{"compound": "cubic MgSc2S4(100)/cubic SrTiO3(100) stack", "method": "r²SCAN+rVV10", "work per unit area to separate the interface into two free surfaces [J/m^2]": 1.17, "minimum interfacial distance [angstrom]": 2.14, "interface dipole potential [eV]": 1.97}
{"compound": "Im-3m Nb(111) on Pnma Fe3C(110)", "method": "r²SCAN+rVV10", "work per unit area to separate the interface into two free surfaces [J/m^2]": 4.62, "minimum interfacial distance [angstrom]": 2.23, "Φ(Nb) − Φ(Fe3C) [eV]": -0.69}
{"compound": "P63/mmc Ru(0001) on P6/mmm La10Si8O3(10-10)", "method": "r²SCAN+rVV10", "work per unit area to separate the interface into two free surfaces [J/m^2]": 3.39, "minimum interfacial distance [angstrom]": 2.40, "Φ(Ru) − Φ(La10Si8O3) [eV]": 2.13}
{"compound": "RuAl(110)/Sr-terminated orthorhombic perovskite-type SrHfO3(101)", "method": "r²SCAN+rVV10", "remark": "this method failed a lab check: a work of adhesion's change between two substrates", "reversible work per unit area to separate the interface into two free surfaces [J/m^2]": 1.11, "adhesion energy W_ad (capped at twice the metal's surface energy) [J/m^2]": 1.11, "Young's contact angle [°]": 126}